Computed values

Task: estimate the r2SCAN+rVV10 result for RbLaGeSe4 in P21.
Answer: unit cell volume (14 atoms) 428.0 Å³

Q: What does r2SCAN meta-GGA give for PbB2SnO6 in R-3?
A: The unit cell volume (hexagonal axes, 30 atoms) is 364.3 Å³.